Computed values

We ran DFT-r2SCAN on Sc<sub>2</sub>Ta<sub>3</sub>Ge<sub>4</sub> (No. 14) and found that its EFG V<sub>zz</sub> (Sc) is 1.28 ×10²¹ V/m², its η<sub>Q</sub>(Sc) is 0.73, its absolute value of eQV_zz/h at the scandium nucleus is 6.81 MHz and its highest ν<sub>NQR</sub>(Sc) is 1.38 MHz.
We ran DFT-r2SCAN on Ta<sub>6</sub>Rh<sub>5</sub>Pd (No. 71) and found that its EFG V<sub>zz</sub> (Pd) is 1.31 ×10²¹ V/m², its η<sub>Q</sub>(Pd) is 0.38, its absolute value of eQV_zz/h at the palladium nucleus is 21.0 MHz and its highest ν<sub>NQR</sub>(Pd) is 6.13 MHz.